{"formula": "La₂Te (lanthanum telluride)", "sg": "R3̄m", "xc": "r²SCAN", "shear modulus of elasticity [GPa]": 13, "tensile modulus [GPa]": 35}
{"formula": "Co6Cu", "sg": "C2/m", "case": "(001) surface, 7.3 Å film", "xc": "PBEsol", "work function [eV]": 4.55}
{"formula": "MgP₂O₆ (magnesium metaphosphate)", "sg": "C2/c", "xc": "r²SCAN", "calculated minimum direct band gap [eV]": 6.69}
{"formula": "CrCoSi", "sg": "Pnma", "xc": "r2SCAN shifted to the HSE06 gap", "refractive index for 589 nm light polarised parallel to the a-axis": 4.53, "RI at 589 nm (along b)": 5.76, "refractive index n_c at 589 nm": 5.29}
{"formula": "K₄Tl₃MnO₈ (potassium thallium manganese oxide)", "sg": "C2/m", "xc": "r²SCAN", "hole effective mass m_h* at 4° from [001] [m_0]": 3.2, "effective hole mass parallel to b [m_0]": 3.4, "hole effective mass at 4 degrees from the direction perpendicular to the bc plane [m_0]": 31}
{"formula": "Co-Zn-Sn compound Co₃Zn₂Sn", "sg": "P3̄m1", "xc": "RPA@r2SCAN", "formation energy [eV atom⁻¹]": 0.00}
{"formula": "Ti₄Ta₂C₃P₃", "sg": "C2/c", "xc": "r²SCAN", "mean atoms-in-molecules (AIM) basin volume for Ti [Å^3]": 8.7, "mean atoms-in-molecules (AIM) basin volume for Ta [Å^3]": 12.0, "mean atoms-in-molecules (AIM) basin volume for C [Å^3]": 12.9, "mean atoms-in-molecules (AIM) basin volume for P [Å^3]": 18.9}
{"formula": "WO₂(SeO₃)", "sg": "Cc", "xc": "r²SCAN", "remark": "signs depend on the cell's orientation", "linear EO (Pockels) coefficient r51 [pm/V]": -6.61, "linear EO (Pockels) coefficient r21 [pm/V]": 4.84, "linear EO (Pockels) coefficient r62 [pm/V]": 4.52, "linear EO (Pockels) coefficient r42 [pm/V]": -1.01}
{"formula": "SrPbNb2O8", "sg": "C2/m", "xc": "PBEsol", "remark": "doubtful", "directional harmonic mean hole mass ⟨1/m_h*⟩⁻¹ [m_0]": 1.846}
{"formula": "Sr-Ga-Sn compound Sr₂GaSn₂", "sg": "C2/m", "xc": "r²SCAN", "C_abs/V of a small sphere in water (400–700 nm) [μm²/μm³]": 12, "C_abs/V of a small sphere in water (700–1350 nm) [μm²/μm³]": 4.9}
{"formula": "SbN₂Te₂", "sg": "C2/m", "xc": "r2SCAN+rVV10", "elastic stiffness C46 [GPa]": -0.2}
{"formula": "Pt-Cu-Al compound Pt₆Cu₂Al", "sg": "P4₂/mnm", "xc": "r²SCAN", "C_abs/V of a small sphere in water (400–700 nm) [μm²/μm³]": 15, "C_abs/V of a small sphere in water (700–1350 nm) [μm²/μm³]": 3.0}
{"formula": "TaFe5", "sg": "F-43m", "xc": "r²SCAN", "remark": "metallic, and in good metals electrons carry most of the heat", "B/G ratio": 1.72, "v_l [km/s]": 5.68, "transverse sound velocity [km/s]": 3.25, "v_m [km/s]": 3.61, "Θ_D [K]": 460, "κ_ph,min [W/(m·K)]": 1.2}
{"formula": "GaAl3N4", "sg": "Cm", "case": "(10-1) surface, ending in Al2N2 over GaAlN2 and, on the other side, ending in GaAlN2 over Al2N2", "xc": "r²SCAN", "mean surface excess energy per unit area [J/m^2]": 2.26, "filled surface-state level above E_v [eV]": 0.37, "unoccupied surface-state depth (E_c − E_ss) [eV]": 0.81, "directionally averaged mean tensile surface stress f [N/m]": -1.7}
{"formula": "orthorhombic mercury(II) oxide", "case": "-1.5% uniaxial strain along [100]", "xc": "rev-vdW-DF2", "conduction-band effective mass [m_0]": 1.00}
{"formula": "rock-salt yttrium monotelluride", "sg": "Fm3̄m", "case": "interchange of one Te atom and one Y atom, charge: 0", "xc": "r2SCAN+rVV10", "energy required to interchange two atoms on nearby lattice sites [eV]": 5.92}
{"formula": "Pt (100) [Fm3̄m]/Bi₄Si₃O₁₂ (100) [I4̄3d]", "xc": "r2SCAN+rVV10", "remark": "this method failed a lab check: work of separation", "interfacial work of separation [J/m^2]": 1.52}
{"formula": "Gd₂GeCl₂", "sg": "P3̄m1", "xc": "r2SCAN+rVV10 shifted to the HSE06 gap", "calculated absorption onset relative to the band gap [eV]": 0.36, "direct absorption onset at α = 10 μm⁻¹ [eV]": 0.92, "linear absorption coefficient (direct transitions, 589 nm) [per μm]": 21, "ideal solar cell efficiency for a 0.5 μm thick absorber with direct absorption only [%]": 9.8}
{"formula": "Ti-Mn-Au compound Ti₅Mn₄Au", "sg": "P4/mmm", "xc": "r²SCAN", "ħω_p (intraband, unscreened) [eV]": 3.66, "minimum unscreened plasma energy over polarizations [eV]": 3.39, "lowest plasmon energy ħω_pl [eV]": 10.13, "solar-weighted absorptance of an optically thick sample [%]": 42, "visible light transmittance of a 10 nm film [%]": 20, "hyperbolic spectral bandwidth Δ(ħω) [eV]": 0.00}
{"formula": "Ti₃N₂S", "sg": "P6₃/mmc", "xc": "r²SCAN", "colour parameter L*": 88, "a* value": 0.00, "colour coordinate b*": 13, "chroma in the CIE L*a*b* colour space": 13}
{"formula": "Ag₂ZnPbSe₄ (silver zinc lead selenide)", "sg": "I4̄", "case": "on the lattice of Ag2ZnGeSe4", "xc": "HSE06", "calculated energy band gap [eV]": 0.30}
{"formula": "TlNdP₄O₁₂", "sg": "P2₁/c", "xc": "r2SCAN shifted to the HSE06 gap", "remark": "4f levels left out", "direct absorption onset at α = 1 μm⁻¹ [eV]": 6.84, "calculated absorption onset relative to the band gap [eV]": 0.07, "direct absorption onset at α = 10 μm⁻¹ [eV]": 6.91, "linear absorption coefficient (direct transitions, 589 nm) [per μm]": 0.00, "ideal solar cell efficiency for a 0.5 μm thick absorber with direct absorption only [%]": 0.0}
{"formula": "Ti-Fe-Ir compound TiFeIr₆", "sg": "P4/mmm", "xc": "r²SCAN", "V_zz at the Ti nucleus [×10²¹ V/m²]": -0.39, "asymmetry parameter of the electric field gradient at Ti": 0.12, "modulus of the titanium nuclear quadrupole coupling e²Qq/h [MHz]": 2.34, "highest ν_NQR(Ti) [MHz]": 0.501, "V_zz at the Fe nucleus [×10²¹ V/m²]": -0.81, "asymmetry parameter of the electric field gradient at Fe": 0.95}
{"formula": "FePdCu2", "sg": "I-4m2", "case": "spins up-up-down", "xc": "HISS", "net magnetization [Bohr magnetons per atom]": 0.30}